Simulation summary

La3Pd4Zn7 (space group C2/m, monoclinic) | r²SCAN | magnetic moment: 0.00 μB per atom